When monoclinic Ba2GaSn2 [No. 12] is calculated with DFT-r2SCAN, the ε2 at 0.5 eV excluding the intraband (Drude) term is 32, the ε2 at 0.75 eV excluding the intraband (Drude) term is 16, the ε2 at 1 eV excluding the intraband (Drude) term is 15, the ε2 at 1.25 eV excluding the intraband (Drude) term is 15, the ε2 at 1.5 eV excluding the intraband (Drude) term is 16 and the ε2 at 2 eV excluding the intraband (Drude) term is 20. We ran DFT-r2SCAN on orthorhombic TmNiGe2 [No. 63] and found that its ε2 at 0.5 eV excluding the intraband (Drude) term is 43, its ε2 at 0.75 eV excluding the intraband (Drude) term is 39, its ε2 at 1 eV excluding the intraband (Drude) term is 27, its ε2 at 1.25 eV excluding the intraband (Drude) term is 21, its ε2 at 1.5 eV excluding the intraband (Drude) term is 18 and its ε2 at 2 eV excluding the intraband (Drude) term is 16. When K2Ag2TeSe4 [C2/m] is calculated with r2SCAN+rVV10, the ε2 at 0.5 eV excluding the intraband (Drude) term is 0.34, the ε2 at 0.75 eV excluding the intraband (Drude) term is 0.47, the ε2 at 1 eV excluding the intraband (Drude) term is 0.78, the ε2 at 1.25 eV excluding the intraband (Drude) term is 2.2, the ε2 at 1.5 eV excluding the intraband (Drude) term is 3.0 and the ε2 at 2 eV excluding the intraband (Drude) term is 11. We ran DFT-r2SCAN on rhombohedral YMg3Ni8 [No. 160] and found that its ε2 at 0.5 eV excluding the intraband (Drude) term is 105, its ε2 at 0.75 eV excluding the intraband (Drude) term is 52, its ε2 at 1 eV excluding the intraband (Drude) term is 38, its ε2 at 1.25 eV excluding the intraband (Drude) term is 32, its ε2 at 1.5 eV excluding the intraband (Drude) term is 25 and its ε2 at 2 eV excluding the intraband (Drude) term is 17. When Sc8SbAs3Te4 [R-3m] is calculated with DFT-r2SCAN, the ε2 at 3 eV excluding the intraband (Drude) term is 9.2 and the ε2 at 5 eV excluding the intraband (Drude) term is 8.8. We ran DFT-r2SCAN on La3Cu4Si4 [Immm] and found that its ε2 at 3 eV excluding the intraband (Drude) term is 12 and its ε2 at 5 eV excluding the intraband (Drude) term is 8.2. When tetragonal Ta3W2 [No. 139] is calculated with DFT-r2SCAN, the ε2 at 3 eV excluding the intraband (Drude) term is 18 and the ε2 at 5 eV excluding the intraband (Drude) term is 19. When cubic MgCoIrGa [No. 216] is calculated with DFT-r2SCAN, the ε2 at 0.5 eV excluding the intraband (Drude) term is 26, the ε2 at 0.75 eV excluding the intraband (Drude) term is 27, the ε2 at 1 eV excluding the intraband (Drude) term is 25, the ε2 at 1.25 eV excluding the intraband (Drude) term is 34, the ε2 at 1.5 eV excluding the intraband (Drude) term is 40 and the ε2 at 2 eV excluding the intraband (Drude) term is 22. We ran DFT-r2SCAN on ZrTiNi2 [Amm2] and found that its ε2 at 0.5 eV excluding the intraband (Drude) term is 70, its ε2 at 0.75 eV excluding the intraband (Drude) term is 57, its ε2 at 1 eV excluding the intraband (Drude) term is 50, its ε2 at 1.25 eV excluding the intraband (Drude) term is 33, its ε2 at 1.5 eV excluding the intraband (Drude) term is 25 and its ε2 at 2 eV excluding the intraband (Drude) term is 21. We ran DFT-r2SCAN on orthorhombic Ta3Nb2W3 [No. 71] and found that its ε2 at 3 eV excluding the intraband (Drude) term is 19 and its ε2 at 5 eV excluding the intraband (Drude) term is 19. When CaSn3Se4 [Cmmm] is calculated with r2SCAN+rVV10, the ε2 at 0.5 eV excluding the intraband (Drude) term is 5.4, the ε2 at 0.75 eV excluding the intraband (Drude) term is 6.0, the ε2 at 1 eV excluding the intraband (Drude) term is 7.4, the ε2 at 1.25 eV excluding the intraband (Drude) term is 9.9, the ε2 at 1.5 eV excluding the intraband (Drude) term is 14 and the ε2 at 2 eV excluding the intraband (Drude) term is 16. When NiZn3 [Pm-3m] is calculated with DFT-r2SCAN, the ε2 at 0.5 eV excluding the intraband (Drude) term is 27, the ε2 at 0.75 eV excluding the intraband (Drude) term is 6.8, the ε2 at 1 eV excluding the intraband (Drude) term is 3.1, the ε2 at 1.25 eV excluding the intraband (Drude) term is 2.7, the ε2 at 1.5 eV excluding the intraband (Drude) term is 4.0 and the ε2 at 2 eV excluding the intraband (Drude) term is 13. We ran DFT-r2SCAN on orthorhombic Sc2InAl2 [No. 65] and found that its ε2 at 3 eV excluding the intraband (Drude) term is 17 and its ε2 at 5 eV excluding the intraband (Drude) term is 11. We ran r2SCAN+rVV10 on orthorhombic Ba3LaTe4 [No. 65] and found that its ε2 at 3 eV excluding the intraband (Drude) term is 3.7 and its ε2 at 5 eV excluding the intraband (Drude) term is 7.9. We ran DFT-r2SCAN on orthorhombic Hf3Cu2Al3 [No. 63] and found that its ε2 at 0.5 eV excluding the intraband (Drude) term is 83, its ε2 at 0.75 eV excluding the intraband (Drude) term is 39, its ε2 at 1 eV excluding the intraband (Drude) term is 31, its ε2 at 1.25 eV excluding the intraband (Drude) term is 29, its ε2 at 1.5 eV excluding the intraband (Drude) term is 21 and its ε2 at 2 eV excluding the intraband (Drude) term is 15. When orthorhombic NbPS [No. 71] is calculated with DFT-r2SCAN, the ε2 at 0.5 eV excluding the intraband (Drude) term is 19, the ε2 at 0.75 eV excluding the intraband (Drude) term is 8.8, the ε2 at 1 eV excluding the intraband (Drude) term is 8.3, the ε2 at 1.25 eV excluding the intraband (Drude) term is 15, the ε2 at 1.5 eV excluding the intraband (Drude) term is 19 and the ε2 at 2 eV excluding the intraband (Drude) term is 12. When Te3Se [P4/mmm] is calculated with r2SCAN+rVV10, the ε2 at 0.5 eV excluding the intraband (Drude) term is 110, the ε2 at 0.75 eV excluding the intraband (Drude) term is 26, the ε2 at 1 eV excluding the intraband (Drude) term is 14, the ε2 at 1.25 eV excluding the intraband (Drude) term is 6.8, the ε2 at 1.5 eV excluding the intraband (Drude) term is 4.2 and the ε2 at 2 eV excluding the intraband (Drude) term is 1.6. We ran DFT-r2SCAN on MgPdPtAl [F-43m] and found that its ε2 at 0.5 eV excluding the intraband (Drude) term is 58, its ε2 at 0.75 eV excluding the intraband (Drude) term is 21, its ε2 at 1 eV excluding the intraband (Drude) term is 6.6, its ε2 at 1.25 eV excluding the intraband (Drude) term is 3.2, its ε2 at 1.5 eV excluding the intraband (Drude) term is 2.7 and its ε2 at 2 eV excluding the intraband (Drude) term is 4.9. When YNi3Be2 [P6/mmm] is calculated with DFT-r2SCAN, the ε2 at 0.5 eV excluding the intraband (Drude) term is 96, the ε2 at 0.75 eV excluding the intraband (Drude) term is 52, the ε2 at 1 eV excluding the intraband (Drude) term is 36, the ε2 at 1.25 eV excluding the intraband (Drude) term is 34, the ε2 at 1.5 eV excluding the intraband (Drude) term is 28 and the ε2 at 2 eV excluding the intraband (Drude) term is 12. When AgTi4S8 [R-3m] is calculated with DFT-r2SCAN, the ε2 at 0.5 eV excluding the intraband (Drude) term is 0.96, the ε2 at 0.75 eV excluding the intraband (Drude) term is 2.0, the ε2 at 1 eV excluding the intraband (Drude) term is 7.0, the ε2 at 1.25 eV excluding the intraband (Drude) term is 7.1, the ε2 at 1.5 eV excluding the intraband (Drude) term is 8.9 and the ε2 at 2 eV excluding the intraband (Drude) term is 8.7. We ran DFT-r2SCAN on monoclinic HfTiNb2C4 [No. 10] and found that its ε2 at 0.5 eV excluding the intraband (Drude) term is 35, its ε2 at 0.75 eV excluding the intraband (Drude) term is 13, its ε2 at 1 eV excluding the intraband (Drude) term is 8.6, its ε2 at 1.25 eV excluding the intraband (Drude) term is 8.0, its ε2 at 1.5 eV excluding the intraband (Drude) term is 7.7 and its ε2 at 2 eV excluding the intraband (Drude) term is 7.2. When tetragonal Ni6ZnGa [No. 123] is calculated with DFT-r2SCAN, the ε2 at 3 eV excluding the intraband (Drude) term is 8.9 and the ε2 at 5 eV excluding the intraband (Drude) term is 7.1. When tetragonal Y2Ni3PdAs4 [No. 115] is calculated with DFT-r2SCAN, the ε2 at 3 eV excluding the intraband (Drude) term is 11 and the ε2 at 5 eV excluding the intraband (Drude) term is 8.7. We ran DFT-r2SCAN on orthorhombic Co2Pd4As3 [No. 38] and found that its ε2 at 3 eV excluding the intraband (Drude) term is 13 and its ε2 at 5 eV excluding the intraband (Drude) term is 6.9. We ran DFT-r2SCAN on hexagonal CaPtSn [No. 189] and found that its ε2 at 3 eV excluding the intraband (Drude) term is 12 and its ε2 at 5 eV excluding the intraband (Drude) term is 6.7. We ran DFT-r2SCAN on orthorhombic La3CO2 [No. 70] and found that its ε2 at 3 eV excluding the intraband (Drude) term is 2.2 and its ε2 at 5 eV excluding the intraband (Drude) term is 3.3. We ran DFT-r2SCAN on Sc4Pt5Cu [P4/mmm] and found that its ε2 at 0.5 eV excluding the intraband (Drude) term is 33, its ε2 at 0.75 eV excluding the intraband (Drude) term is 30, its ε2 at 1 eV excluding the intraband (Drude) term is 26, its ε2 at 1.25 eV excluding the intraband (Drude) term is 18, its ε2 at 1.5 eV excluding the intraband (Drude) term is 14 and its ε2 at 2 eV excluding the intraband (Drude) term is 11. We ran DFT-r2SCAN on AgCuSn2S4 [Fmm2] and found that its ε2 at 0.5 eV excluding the intraband (Drude) term is 10, its ε2 at 0.75 eV excluding the intraband (Drude) term is 3.2, its ε2 at 1 eV excluding the intraband (Drude) term is 3.7, its ε2 at 1.25 eV excluding the intraband (Drude) term is 5.2, its ε2 at 1.5 eV excluding the intraband (Drude) term is 4.3 and its ε2 at 2 eV excluding the intraband (Drude) term is 3.1. When monoclinic Ca3In2 [No. 15] is calculated with DFT-r2SCAN, the ε2 at 0.5 eV excluding the intraband (Drude) term is 39, the ε2 at 0.75 eV excluding the intraband (Drude) term is 35, the ε2 at 1 eV excluding the intraband (Drude) term is 33, the ε2 at 1.25 eV excluding the intraband (Drude) term is 41, the ε2 at 1.5 eV excluding the intraband (Drude) term is 23 and the ε2 at 2 eV excluding the intraband (Drude) term is 12. When tetragonal SrCaAu2 [No. 123] is calculated with DFT-r2SCAN, the ε2 at 0.5 eV excluding the intraband (Drude) term is 22, the ε2 at 0.75 eV excluding the intraband (Drude) term is 7.8, the ε2 at 1 eV excluding the intraband (Drude) term is 4.6, the ε2 at 1.25 eV excluding the intraband (Drude) term is 4.2, the ε2 at 1.5 eV excluding the intraband (Drude) term is 3.9 and the ε2 at 2 eV excluding the intraband (Drude) term is 3.5. When cubic EuRh3C [No. 221] is calculated with DFT-r2SCAN, the ε2 at 3 eV excluding the intraband (Drude) term is 14 and the ε2 at 5 eV excluding the intraband (Drude) term is 10. When rhombohedral Ca2Pd3Bi [No. 166] is calculated with DFT-r2SCAN, the ε2 at 3 eV excluding the intraband (Drude) term is 6.4 and the ε2 at 5 eV excluding the intraband (Drude) term is 6.4.